Computed values

rhombohedral Sc-Ir-Zn compound Sc4Ir3Zn (R-3m, No. 166) | DFT (r2SCAN) | volume-specific absorption cross-section σ_abs/V of a small sphere in H₂O (400–700 nm) 21 μm²/μm³ | volume-specific absorption cross-section σ_abs/V of a small sphere in H₂O (700–1350 nm) 3.8 μm²/μm³
tetragonal Zr-Ag compound Zr2Ag (P4/nmm, No. 129) | DFT (r2SCAN) | volume-specific absorption cross-section σ_abs/V of a small sphere in H₂O (400–700 nm) 14 μm²/μm³ | volume-specific absorption cross-section σ_abs/V of a small sphere in H₂O (700–1350 nm) 5.8 μm²/μm³
hexagonal BiPd2Te2 (bismuth palladium telluride) (P6_3/mmc, No. 194) | r²SCAN+rVV10 | volume-specific absorption cross-section σ_abs/V of a small sphere in H₂O (400–700 nm) 17 μm²/μm³ | volume-specific absorption cross-section σ_abs/V of a small sphere in H₂O (700–1350 nm) 3.8 μm²/μm³
Li6Au5Cd (Immm) | DFT (r2SCAN) | volume-specific absorption cross-section σ_abs/V of a small sphere in H₂O (400–700 nm) 13 μm²/μm³ | volume-specific absorption cross-section σ_abs/V of a small sphere in H₂O (700–1350 nm) 3.2 μm²/μm³
rhombohedral La7BiBr12 (lanthanum bismuth bromide) (R-3m, No. 166) | r²SCAN+rVV10 | volume-specific absorption cross-section σ_abs/V of a small sphere in H₂O (400–700 nm) 13 μm²/μm³ | volume-specific absorption cross-section σ_abs/V of a small sphere in H₂O (700–1350 nm) 14 μm²/μm³